DFT results

According to DFT-HSE06, a H_i-Ga_Cd pair in zinc-blende cadmium telluride (space group F-43m) has a metastable (1+/2+) CTL above the VBM of 0.85 eV, a metastable (1+/2+) CTL below the CBM of 0.66 eV, a metastable (0/1+) CTL above the VBM of 0.38 eV and a metastable (0/1+) CTL below the CBM of 1.13 eV.
At the DD-RSH-CAM level, the point defect In_Sn in SnZrS3 (space group Pnma) shows a (0/1+) CTL above the VBM of 0.77 eV, a (0/1+) CTL below the CBM of 0.88 eV, a (1-/0) CTL above the VBM of 0.87 eV and a (1-/0) CTL below the CBM of 0.77 eV.
According to r²SCAN+rVV10 with HSE06 band edges, the Ta2N (0001)/InSb (111)A interface (remark: this method failed a lab check: a barrier's change between two metals on one substrate) has an n-SBH of 0.04 eV.
According to r²SCAN+SOC, CsRbOsO4 (space group I-4) has a spin splitting ΔEVB of 25 meV, a conduction-band spin splitting of 58 meV and a conduction-band spin-splitting constant α of 0.18 eV Å.
At the DFT-r2SCAN level, Ni9FeV2 (space group P4/mmm) shows a density of states at the Fermi energy of 0.69 per eV per atom.
At the GFN1-xTB (tight binding) level, Ti3VMoC5 (space group Cm) shows a volume per atom of 9.4 Å3/atom.
At the r²SCAN+rVV10 level, Ca2O2F2 (space group C2/c) shows a bulk elastic modulus of 98 GPa.
At the r²SCAN with HSE06 band edges level, the point defect F_O in SnAl4O7 (space group Pmn2_1) (4b (0.15 0.2 0.66), allowed μi giving the lowest defect E_form) shows a formation energy (EF = Eg/2) of 0.65 eV.
At the r²SCAN+SOC level, NiScP (space group Pnma) (remark: The undoped crystal's own electrons and holes change the coefficient by 10 μV/K or more up to 10²⁰ per cm³ at 300 K, up to 10²⁰ at 600 K and up to 10²¹ at 900 K, and the second set's often at heavier doping and lower temperature too. Those values, of which some even have their sign reversed, hang on the overlap, and on giving electrons and holes the same relaxation time. r2SCAN can close a real gap. HSE06 gives these bands no gap) shows a S_undoped(300 K) of -36 μV/K, a S_undoped(600 K) of -34 μV/K and a S_undoped(900 K) of -40 μV/K.
According to r²SCAN+SOC, WFe5 (space group F-43m) has an orbital moment of W for a-axis magnetisation of -0.010 μB.
According to DFT-r2SCAN, Zn6Pd3Sr2 (space group P-62m) has a volume per atom of 19.6 Å3/atom.
At the DFT-HSE06 level, Pu2O2BrCl (space group P4mm) shows a theoretical band gap Eg of 2.62 eV.
According to DFT-r2SCAN, V2TiC (space group Cmcm) has a bulk elastic modulus of 226 GPa.
According to r²SCAN+SOC, holes in K2SiAs2 (space group Ibam) has a peak thermoelectric power factor per relaxation time at room temperature of 9.4 ×10¹⁰ W/(m K² s), a peak thermoelectric power factor per relaxation time at 600 K of 21 ×10¹⁰ W/(m K² s) and a peak thermoelectric power factor per relaxation time at 900 K of 27 ×10¹⁰ W/(m K² s).
At the DFT-r2SCAN level, CaAg2GeS4 (space group I222) shows a volume per atom of 21.9 Å3/atom.
According to rVV10, a sheet of KPb2C2O6F (space group P63/mmc) (1 layer) has a cleavage energy of 0.67 J/m^2.